Calculated properties

At the PET-OMAD-S (machine-learned potential) level, Ge₇SSe₅Te in R3m, #160 shows a cell volume (hexagonal axes) of 932.2 Å³ and a number of atoms in the cell of 42. At the HSE03 level, CdHg₂S₄Zn in P3m1, #156 shows a cell volume (8 atoms) of 195.6 Å³. At the LDA level, fluorite-type Ga₂Pt shows a cell volume (12 atoms) of 202.7 Å³. According to r²SCAN, AmKO₃ in Pm3̄m, #221 has a cell volume of 75.90 Å³ and a number of formula units Z of 1. According to rMS-RPBEl, RuTa₂W in Fm3̄m, #225 has a cell volume of 257.9 Å³ and a number of atoms in the cell of 16. According to SevenNet-l3i5 (machine-learned potential), Li₂N₂U in P3̄m1, #164 has a cell volume of 58.44 Å³ and a number of atoms in the cell of 5. According to PBEsol, Ag in Fm-3m has a cell volume (4 atoms) of 66.53 Å³. At the r²SCAN level, MgMnP in P4/nmm shows a cell volume (6 atoms) of 87.24 Å³. At the r²SCAN level, K2OsF6 in P-3m1 shows a cell volume (Z = 1) of 132.6 Å³. At the r2SCAN+rVV10 level, Cs2TcI4Br2 in C2/m shows a cell volume (Z = 2) of 700.4 Å³ and a volume per atom of 38.91 Å³. At the r²SCAN level, InIrMg₃ in P2₁/m, #11 shows a cell volume of 183.6 Å³ and a number of formula units Z of 2. At the r²SCAN level, Al₄Ge in R3̄m, #166 shows a cell volume (hexagonal axes, Z = 3) of 246.2 Å³. According to PBEsol, CaMgS₂ in P4/mmm, #123 has a cell volume (4 atoms) of 80.31 Å³ and a volume per atom of 20.08 Å³. At the r2SCAN+rVV10 level, Br₄ClISc₂ in Cm, #8 shows a cell volume of 496.4 Å³, a number of atoms in the cell of 16 and a volume per atom of 31.03 Å³. According to PBEsol, Cd₂SSe in R3̄m, #166 has a cell volume (hexagonal axes) of 252.5 Å³ and a number of atoms in the cell of 12. According to r²SCAN, Na4Li8Sn3Bi in Pm-3m has a cell volume (Z = 1) of 330.1 Å³ and a volume per atom of 20.63 Å³. At the r²SCAN level, Ho2O2(SO4) in C2/c shows a cell volume of 415.4 Å³ and a number of atoms in the cell of 36. According to PBEsol, CdS₂Zn in P6₃mc, #186 has a cell volume of 175.4 Å³ and a number of formula units Z of 2. At the r²SCAN level, GaSSe₂TeYZn in P1, #1 (remark: doubtful: it relaxed to a cell whose proportions differ from the given one's by over 8%) shows a cell volume (Z = 1) of 194.6 Å³ and a volume per atom of 27.80 Å³. At the r²SCAN level, Mn₄O₈Rb in C2/m, #12 shows a cell volume of 391.6 Å³ and a number of atoms in the cell of 26. According to r2SCAN+D3, F₄LiLu in I4₁/a, #88 has a cell volume (24 atoms) of 271.7 Å³ and a volume per atom of 11.32 Å³. According to PBEsol, As₂In₃P in P3m1, #156 has a cell volume (Z = 1) of 162.7 Å³ and a volume per atom of 27.12 Å³. At the PBEsol level, BeK₃RbSb₂ in R3m, #160 shows a cell volume (hexagonal axes, Z = 3) of 846.5 Å³. According to r²SCAN, Ba₂H₈KRh in P3̄m1, #164 has a cell volume (12 atoms) of 179.8 Å³ and a volume per atom of 14.98 Å³. At the r²SCAN level, Be₂GdSi₂ in I4/mmm, #139 shows a cell volume (Z = 2) of 149.1 Å³ and a volume per atom of 14.91 Å³. At the PBEsol level, Ag4Bi3SbO4S4 in I4mm shows a cell volume (32 atoms) of 546.2 Å³. At the r²SCAN level, H₆KNaSi in F4̄3m, #216 shows a cell volume (36 atoms) of 415.1 Å³. According to r²SCAN, Ag₃AsCa₃P₂ in P6̄2m, #189 has a cell volume of 367.2 Å³ and a number of formula units Z of 2. At the r²SCAN level, Ac₂S₄Sr in I4̄2d, #122 shows a cell volume (28 atoms) of 737.5 Å³ and a volume per atom of 26.34 Å³. At the LC-ωPBE level, Au₂BaSiTe₄ in I222, #23 shows a cell volume (16 atoms) of 530.0 Å³ and a volume per atom of 33.12 Å³. According to r2SCAN+U, Ca₂Fe₂O₅ in Fmmm, #69 has a cell volume (72 atoms) of 902.2 Å³. According to SCAN, LaCo2Ge2 in I4/mmm has a cell volume (Z = 2) of 167.0 Å³.